Simulation summary

When a NbCr₂/InAlAs₂ (110) stack is calculated with DFT (r2SCAN), the interface energy is 0.95 J/m². We ran DFT (r2SCAN) on a PtGa₂/AlSb (001) stack and found that its interface energy is 0.42 J/m². We ran DFT (r2SCAN) on a ScSb/AlGaN₂ (0001) stack and found that its interface energy is -0.27 J/m². We ran DFT (r2SCAN) on a Ru/F-terminated diamond (111) stack and found that its interface energy is -2.58 J/m². We ran DFT (r2SCAN) on an IrGa/InGaAs₂ (110) stack and found that its interface energy is 0.73 J/m². We ran DFT (r2SCAN) on a MoRh₃/AlGaN₂ (0001) stack and found that its interface energy is 1.38 J/m². When an YRh/SiGe (110) stack is calculated with DFT (r2SCAN), the interface energy is -0.15 J/m². We ran DFT (r2SCAN) on HfN on O-terminated diamond(110) and found that its interface energy is -1.81 J/m². We ran DFT (r2SCAN) on a Pb/AlSb (001) stack and found that its interface energy is 0.454 J/m². We ran DFT (r2SCAN) on a CoAl/InAlP₂ (001) stack and found that its interface energy is 1.11 J/m². When a ScAu/AlGaN₂ (0001̄) stack is calculated with DFT (r2SCAN), the interface energy is 0.35 J/m². When a VRh/6H-SiC (0001̄) stack is calculated with DFT (r2SCAN), the interface energy is 0.74 J/m². When the interphase boundary between Au and W is calculated with DFT (r2SCAN), the interface energy is 1.269 J/m² and the work of separation is 3.149 J/m². When NiSi on GaP(110) is calculated with DFT (r2SCAN), the interface energy is 1.41 J/m². We ran DFT (r2SCAN) on a Pt/AlN (0001̄) stack and found that its interface energy is 1.53 J/m². We ran DFT (r2SCAN) on ZrIr3 on ZnO(0001) and found that its interface energy is -0.85 J/m².